Simulation summary

compound  symmetry  system  functional  remark  result
Ca4Pd3Zn  I4/mcm  -  r²SCAN  -  unscreened plasma frequency 2.83 eV; rms electron group velocity at EF 4.03 ×10⁵ m/s; bulk resistivity × electron mean free path 26.8 ×10⁻¹⁶ Ω m²; minimum unscreened plasma frequency 2.79 eV; maximum plasma frequency 2.91 eV; resistivity scaling figure of merit ρλ for the best axis 25.0 ×10⁻¹⁶ Ω m²
TaSi2  P4/nmm  -  HSE06  -  mean density of states in a window of roughly ±0.2 eV centred on EF 0.267 states/eV per atom
Zr3TiSb2As2  P-3m1  P3m1 site ordering, fraction of unlike pairs = 5%  HSE06  doubtful: a label or description may not fit the structure that was computed  calculated VBM–CBM gap 0.0 eV
Y3In3Al  C2/m  -  r²SCAN  -  density of states at the Fermi energy 0.53 per eV per atom
AgRhAsO6  P-31c  -  r²SCAN  -  dNN(As–O) 1.84 Å; dNN(Rh–O) 1.94 Å; dNN(Ag–O) 2.26 Å
inverse perovskite Sc3InN  -  evaluated at temperature T = 300 K  r²SCAN  -  median mean free path Λ of thermal energy carriers 33 nm; median group velocity of heat-carrying phonons 2.5 km/s; median τph (heat carriers) 14 ps
Mg2PtAg  Fm-3m  -  r²SCAN  -  shear modulus of elasticity 36.5 GPa; elastic modulus (E) 97.8 GPa; Poisson's ratio σ 0.34; ρ 8.81 g cm⁻³; bulk modulus under hydrostatic loading 101 GPa; universal anisotropy index (5G_V/GR + KV/KR − 6) 3.0
melt-quenched amorphous aluminum silicon magnesium oxide (Al0.57Si0.31Mg0.12O1.595)  -  -  r²SCAN  a learned potential made the glass  ε(0) 6.664
TiZrCN  R3m  -  PBEsol+DMFT  -  largest local d moment surviving at long times in the paramagnet 0.037 Bohr magnetons; instantaneous d-shell moment (maximum over sites) 1.472 Bohr magnetons
Ti5MnIr6  Immm  Pd at the Ir position (Pd_Ir) (13-fold site), 1 out of 12  HSE06  -  mean density of states in a window of roughly ±0.4 eV centred on EF 0.350 states/eV per atom; spin polarization near the Fermi level 2.00 %; total spin moment per cell 7.27 Bohr magnetons; maximum local spin moment 4.299 Bohr magnetons
Cr2FeCoAl8  I4/mmm  -  PBEsol  not the ground state  wavenumber of the lowest-lying optical phonon at the Brillouin zone centre (negative if imaginary) 136.2 1/cm
YRh4Al3  R-3m  -  r²SCAN  -  density of states at the Fermi energy 0.24 per eV per atom
La4Rh7As6  Im-3m  -  r²SCAN  -  density of states at the Fermi energy 0.56 per eV per atom
(1 1 0) Rb3BP2 surface  C2/c  -  r²SCAN  -  specific surface energy 0.2 J m⁻²
Ca2CoIrO6  P-1  -  r²SCAN+U  has imaginary modes  most negative phonon frequency -125 1/cm; phonon cutoff frequency 733 1/cm
Ti2Sn3  Fmmm  -  r²SCAN  the magnetic order is undecided  maximum local magnetic moment 0.17 Bohr magnetons; magnetization 0.00 T; absolute DOS spin polarization at EF 5 %; energy change from FM to the most stable non-FM ordering 0.0 meV per magnetic atom
TbWO4Br  P-1  -  r²SCAN  -  clamped-ion dielectric permittivity ε(∞) 3.61; optical refractive index 1.90; optical anisotropy Δn 0.099; R (below Eg) 0.096; αe 14.0 Å³ per formula unit
Ag2Au6Ge  Cmmm  -  r²SCAN  -  ε2^inter(3 eV) 7.1; ε2^inter(5 eV) 5.4
Ba3Pt2Zn4  C2/m  -  r²SCAN  -  calculated VBM–CBM gap 0.0 eV
La2PdCu3  Fmmm  -  r²SCAN  -  net magnetization 0.0 μB/atom
RbSbP2S6  P21  -  r²SCAN+rVV10 shifted to the HSE06 gap  -  E_onset (direct absorption, α = 1/μm) 3.33 eV; calculated optical absorption onset relative to Eg 0.20 eV; E_onset (direct absorption, α = 10/μm) 3.54 eV; linear absorption coefficient (direct transitions, 589 nm) 0.00 per μm; ideal solar conversion efficiency of a 0.5 micron thick PV cell without phonon-assisted absorption 2.1 %
ordered Sr0.5Ca0.5P  P-62m  N at the P position (N_P), 4h site at (1/3, 2/3, 0.31)  r²SCAN+rVV10 with HSE06 band edges  further charges may be stable  number of unpaired electrons (q = +1) 1; number of unpaired electrons (q = 0) 0.00
ordered Ga0.5Al0.5P  P-4m2  -  r²SCAN+rVV10  -  shear modulus of elasticity 54 GPa; elastic modulus (E) 135 GPa
TlPdPaSe3  Cmcm  -  r²SCAN+rVV10  -  mean Bader charge on thallium atoms 0.59 e; mean Bader charge on palladium atoms -0.17 e; mean Bader charge on protactinium atoms 2.07 e; mean Bader charge on selenium atoms -0.83 e
MgBeSn2P4  I-4  holes  HSE06 + spin-orbit coupling  -  maximum PF/τ at 300 K 13 ×10¹⁰ W/(m K² s); maximum PF/τ at 600 K 43 ×10¹⁰ W/(m K² s); maximum PF/τ at 900 K 76 ×10¹⁰ W/(m K² s)
La6ScAg5  Cmmm  -  r²SCAN  -  density of states at the Fermi energy 0.76 per eV per atom
Bi10O12(SeO4)3  C2  Bi-site vacancy (V_Bi), 4c site at fractional coordinates (0.24, 0.5, 0.82), chemical potentials from the compound's predicted decomposition products  r²SCAN with HSE06 band edges  -  charge-state +1 formation energy (EF at the VB maximum) 0.61 eV; charge-state 0 formation energy (EF at the VB maximum) 2.34 eV; charge-state -1 formation energy (EF at the VB maximum) 4.15 eV; charge-state -3 formation energy (EF at the VB maximum) 6.95 eV
Ge2TiSiO8  Pmmm  -  PBEsol  -  B0 248 GPa
amorphous B50Si50 oxide  -  -  r²SCAN+rVV10  a learned potential made the glass  mass density 2.016 g cm⁻³; elastic modulus (E) 35.546 GPa; ⟨CN_cation⟩ 3.500; avg. bond length 1.511 Å; formation energy per atom (E_form) -2.744 eV per atom
AuIn5S8  F-43m  -  HSE06  -  calculated minimum vertical gap between the valence and conduction bands 0.71 eV; calculated Eg (with SOC) 0.55 eV; calculated direct band gap with SOC 0.68 eV
SrFe4O7  P-31c  -  HSE06  -  calculated VBM–CBM gap 3.3 eV
melt-quenched amorphous IWO (In:W = 91:9)  -  -  r²SCAN+rVV10  a learned potential made the glass  Cahill-Pohl lower limit to the thermal conductivity at 300 K 0.86 W/m·K; Cahill minimum lattice thermal conductivity κ_min at high temperature 0.95 W/m·K; longitudinal speed of sound 4.77 km/s; shear wave speed 2.37 km/s